{"compound": "AlBa5Mo2O11", "space_group": "Pnma", "method": "r2SCAN+U", "electron density of states mass [m_e]": 10, "effective density of conduction states at 300 K [per cm³]": 7.9e+20, "distance to the next conduction band of its spin [eV]": 0.00, "hole mass [m_e]": 11, "hole density of states mass [m_e]": 6.6, "effective density of valence states at 300 K [per cm³]": 4.3e+20}
{"compound": "O6RaSr5", "space_group": "C2/m", "method": "r²SCAN", "electron density of states mass [m_e]": 0.83, "effective density of conduction states at 300 K [per cm³]": 1.9e+19, "distance to the next conduction band [eV]": 0.96, "hole mass [m_e]": 1.2, "hole density of states mass [m_e]": 6.3, "effective density of valence states at 300 K [per cm³]": 3.9e+20}
{"compound": "La6Ti2O5S8", "space_group": "P21/m", "method": "r²SCAN", "electron density of states mass [m_e]": 4.2, "effective density of conduction states at 300 K [per cm³]": 2.2e+20, "distance to the next conduction band [eV]": 0.01, "hole mass [m_e]": 1.4, "hole density of states mass [m_e]": 1.6, "effective density of valence states at 300 K [per cm³]": 5e+19}
{"compound": "K3La3Se8U", "space_group": "R-3m", "method": "r2SCAN+rVV10", "electron density of states mass [m_e]": 9.7, "effective density of conduction states at 300 K [per cm³]": 7.6e+20, "distance to the next conduction band of its spin [eV]": 0.06, "hole mass [m_e]": 19, "hole density of states mass [m_e]": 9.9, "effective density of valence states at 300 K [per cm³]": 7.8e+20}
{"compound": "BaCl6Na2Pb", "space_group": "R3", "method": "r2SCAN+rVV10", "electron density of states mass [m_e]": 1.1, "effective density of conduction states at 300 K [per cm³]": 2.8e+19, "distance to the next conduction band [eV]": 0.82, "hole mass [m_e]": 6.5, "hole density of states mass [m_e]": 12, "effective density of valence states at 300 K [per cm³]": 1.1e+21}
{"compound": "Cl6HgOs", "space_group": "C2/c", "method": "r2SCAN+rVV10", "electron density of states mass [m_e]": 10, "effective density of conduction states at 300 K [per cm³]": 8.2e+20, "distance to the next conduction band of its spin [eV]": 0.00, "hole mass [m_e]": 1.2, "hole density of states mass [m_e]": 5.9, "effective density of valence states at 300 K [per cm³]": 3.6e+20}
{"compound": "CNpO5Rb", "space_group": "Pmn2_1", "method": "r²SCAN", "electron density of states mass [m_e]": 24, "effective density of conduction states at 300 K [per cm³]": 3e+21, "distance to the next conduction band of its spin [eV]": 0.00, "distance to the conduction bottom of the other spin [eV]": 0.27, "hole mass [m_e]": 12, "hole density of states mass [m_e]": 7.5}
{"compound": "Rb2CaUS4", "space_group": "P2/m", "method": "r2SCAN+rVV10", "electron density of states mass [m_e]": 2.9, "effective density of conduction states at 300 K [per cm³]": 1.2e+20, "distance to the next conduction band of its spin [eV]": 0.15, "distance to the conduction bottom of the other spin [eV]": 0.86, "hole mass [m_e]": 2.0, "hole density of states mass [m_e]": 2.9}
{"compound": "CLi2MnO7S", "space_group": "P2_1/m", "method": "r2SCAN+U", "electron density of states mass [m_e]": 0.73, "effective density of conduction states at 300 K [per cm³]": 1.6e+19, "distance to the next conduction band of its spin [eV]": 0.31, "hole mass [m_e]": 43, "hole density of states mass [m_e]": 17, "effective density of valence states at 300 K [per cm³]": 1.8e+21}
{"compound": "Cu2NdO2TbTe2", "space_group": "P4mm", "method": "r²SCAN", "electron density of states mass [m_e]": 2.7, "effective density of conduction states at 300 K [per cm³]": 1.1e+20, "distance to the next conduction band [eV]": 0.07, "hole mass [m_e]": 0.56, "hole density of states mass [m_e]": 2.4, "effective density of valence states at 300 K [per cm³]": 9.2e+19}
{"compound": "h-FeO3Sc", "method": "r2SCAN+U", "electron density of states mass [m_e]": 19, "effective density of conduction states at 300 K [per cm³]": 2.1e+21, "distance to the next conduction band of its spin [eV]": 0.00, "hole mass [m_e]": 3.0, "hole density of states mass [m_e]": 8.8, "effective density of valence states at 300 K [per cm³]": 6.6e+20}
{"compound": "AsCl6PbRb", "space_group": "P312", "method": "r2SCAN+rVV10", "electron density of states mass [m_e]": 0.91, "effective density of conduction states at 300 K [per cm³]": 2.2e+19, "distance to the next conduction band [eV]": 0.46, "hole mass [m_e]": 5.3, "hole density of states mass [m_e]": 4.4, "effective density of valence states at 300 K [per cm³]": 2.3e+20}
{"compound": "Gd6IrO12", "space_group": "R-3", "method": "r²SCAN", "electron density of states mass [m_e]": 11, "effective density of conduction states at 300 K [per cm³]": 9.1e+20, "distance to the next conduction band of its spin [eV]": 0.01, "hole mass [m_e]": 4.7, "hole density of states mass [m_e]": 12, "effective density of valence states at 300 K [per cm³]": 1e+21}
{"compound": "lanthanum(III) selenide", "space_group": "R-3c", "method": "r2SCAN+rVV10", "electron density of states mass [m_e]": 4.6, "effective density of conduction states at 300 K [per cm³]": 2.5e+20, "distance to the next conduction band [eV]": 0.00, "hole mass [m_e]": 2.7, "hole density of states mass [m_e]": 8.7, "effective density of valence states at 300 K [per cm³]": 6.4e+20}
{"compound": "Hf2La3N3O4", "space_group": "Imm2", "method": "r²SCAN", "electron density of states mass [m_e]": 2.0, "effective density of conduction states at 300 K [per cm³]": 7.2e+19, "distance to the next conduction band [eV]": 0.31, "hole mass [m_e]": 0.99, "hole density of states mass [m_e]": 1.6, "effective density of valence states at 300 K [per cm³]": 4.9e+19}
{"compound": "NiMn15O32", "space_group": "R-3m", "method": "r2SCAN+U", "electron density of states mass [m_e]": 2.0, "effective density of conduction states at 300 K [per cm³]": 7.2e+19, "distance to the next conduction band of its spin [eV]": 0.00, "distance to the conduction bottom of the other spin [eV]": 0.19, "hole mass [m_e]": 8.7, "hole density of states mass [m_e]": 15}
{"compound": "As4BeCdSn2", "space_group": "I-4", "method": "r2SCAN+rVV10", "electron density of states mass [m_e]": 0.059, "effective density of conduction states at 300 K [per cm³]": 3.6e+17, "distance to the next conduction band [eV]": 0.79, "hole mass [m_e]": 0.31, "hole density of states mass [m_e]": 0.76, "effective density of valence states at 300 K [per cm³]": 1.7e+19}
{"compound": "BiSbTe3", "space_group": "R3m", "method": "r2SCAN+rVV10", "electron density of states mass [m_e]": 0.20, "effective density of conduction states at 300 K [per cm³]": 2.3e+18, "distance to the next conduction band [eV]": 0.18, "hole mass [m_e]": 0.20, "hole density of states mass [m_e]": 0.20, "effective density of valence states at 300 K [per cm³]": 2.3e+18, "expt.": "BiSbTe3 (R-3m): hole mass = 0.14 m_e (single crystal, cyclotron mass, field normal to sample surface, p-type metallic sample, Shubnikov-de Haas oscillations)"}
{"compound": "BrCl3CuGa", "space_group": "P1", "method": "r2SCAN+rVV10", "electron density of states mass [m_e]": 0.48, "effective density of conduction states at 300 K [per cm³]": 8.4e+18, "distance to the next conduction band [eV]": 2.07, "hole mass [m_e]": 13, "hole density of states mass [m_e]": 15, "effective density of valence states at 300 K [per cm³]": 1.5e+21}
{"compound": "hollandite titanium dioxide", "method": "r²SCAN", "electron density of states mass [m_e]": 2.8, "effective density of conduction states at 300 K [per cm³]": 1.2e+20, "distance to the next conduction band [eV]": 0.28, "hole mass [m_e]": 2.9, "hole density of states mass [m_e]": 7.9, "effective density of valence states at 300 K [per cm³]": 5.5e+20, "expt.": "TiO2 (anatase, I41/amd): hole mass = 0.8 m_e (298 K)"}
{"compound": "Ca3MnN3", "space_group": "P6_3/m", "method": "r²SCAN", "electron density of states mass [m_e]": 3.8, "effective density of conduction states at 300 K [per cm³]": 1.9e+20, "distance to the next conduction band of its spin [eV]": 1.23, "hole mass [m_e]": 3.2, "hole density of states mass [m_e]": 9.6, "effective density of valence states at 300 K [per cm³]": 7.5e+20}
{"compound": "Cl4OU", "space_group": "I4/m", "method": "r2SCAN+rVV10", "electron density of states mass [m_e]": 33, "effective density of conduction states at 300 K [per cm³]": 4.8e+21, "distance to the next conduction band [eV]": 0.22, "hole mass [m_e]": 2.9, "hole density of states mass [m_e]": 4.5, "effective density of valence states at 300 K [per cm³]": 2.4e+20}
{"compound": "Cu2InO6Ru", "space_group": "P-1", "method": "r²SCAN", "electron density of states mass [m_e]": 3.4, "effective density of conduction states at 300 K [per cm³]": 1.6e+20, "distance to the next conduction band of its spin [eV]": 0.14, "distance to the conduction bottom of the other spin [eV]": 0.03, "hole mass [m_e]": 4.0, "hole density of states mass [m_e]": 4.3}
{"compound": "BaF6W", "space_group": "C2/m", "method": "r2SCAN+U", "electron density of states mass [m_e]": 21, "effective density of conduction states at 300 K [per cm³]": 2.5e+21, "distance to the next conduction band of its spin [eV]": 1.96, "distance to the conduction bottom of the other spin [eV]": 1.01, "hole mass [m_e]": 12, "hole density of states mass [m_e]": 6.3}
{"compound": "Nb3Se6Y", "space_group": "P6_3/mcm", "method": "r²SCAN", "electron density of states mass [m_e]": 1.0, "effective density of conduction states at 300 K [per cm³]": 2.6e+19, "distance to the next conduction band [eV]": 0.40, "hole mass [m_e]": 0.57, "hole density of states mass [m_e]": 0.56, "effective density of valence states at 300 K [per cm³]": 1.1e+19}
{"compound": "Bi2InMnO6", "space_group": "P1", "method": "r2SCAN+U", "electron density of states mass [m_e]": 1.6, "effective density of conduction states at 300 K [per cm³]": 5e+19, "distance to the next conduction band of its spin [eV]": 1.70, "distance to the conduction bottom of the other spin [eV]": 1.18, "hole mass [m_e]": 1.9, "hole density of states mass [m_e]": 1.5}
{"compound": "rutile zinc fluoride", "space_group": "P4_2/mnm", "method": "r²SCAN", "electron density of states mass [m_e]": 0.45, "effective density of conduction states at 300 K [per cm³]": 7.6e+18, "hole mass [m_e]": 2.8, "hole density of states mass [m_e]": 4.7, "effective density of valence states at 300 K [per cm³]": 2.5e+20, "distance to the next valence band [eV]": 0.00}
{"compound": "Ca9Fe2N8", "space_group": "C2/m", "method": "r²SCAN", "electron density of states mass [m_e]": 8.7, "effective density of conduction states at 300 K [per cm³]": 6.5e+20, "distance to the next conduction band of its spin [eV]": 0.00, "hole mass [m_e]": 0.58, "hole density of states mass [m_e]": 0.91, "effective density of valence states at 300 K [per cm³]": 2.2e+19}
{"compound": "K2CuCl2F2", "space_group": "Cmce", "method": "r²SCAN", "electron density of states mass [m_e]": 8.7, "effective density of conduction states at 300 K [per cm³]": 6.4e+20, "distance to the next conduction band of its spin [eV]": 0.00, "distance to the conduction bottom of the other spin [eV]": 3.46, "hole mass [m_e]": 5.0, "hole density of states mass [m_e]": 12}
{"compound": "Cl9Rb3Ru2", "space_group": "P6_3/mmc", "method": "r2SCAN+rVV10", "electron density of states mass [m_e]": 5.4, "effective density of conduction states at 300 K [per cm³]": 3.2e+20, "distance to the next conduction band [eV]": 0.00, "hole mass [m_e]": 5.4, "hole density of states mass [m_e]": 7.9, "effective density of valence states at 300 K [per cm³]": 5.5e+20}
{"compound": "Ba4ZrN4", "space_group": "P-1", "method": "r²SCAN", "electron density of states mass [m_e]": 1.3, "effective density of conduction states at 300 K [per cm³]": 3.5e+19, "distance to the next conduction band [eV]": 0.30, "hole mass [m_e]": 1.4, "hole density of states mass [m_e]": 1.5, "effective density of valence states at 300 K [per cm³]": 4.5e+19}
{"compound": "TlZrS2Cl", "space_group": "P21/m", "method": "r2SCAN+rVV10", "electron density of states mass [m_e]": 2.5, "effective density of conduction states at 300 K [per cm³]": 1e+20, "distance to the next conduction band [eV]": 0.24, "hole mass [m_e]": 0.89, "hole density of states mass [m_e]": 2.2, "effective density of valence states at 300 K [per cm³]": 8.2e+19}